When AgIn2S4 (Fd-3m) is calculated with r2SCAN, the density of states at the Fermi level is 0.99 per eV per atom.
We ran optB88-vdW on RhCo3Ni2 (Amm2) and found that its net spin moment is 1.19 μB per atom.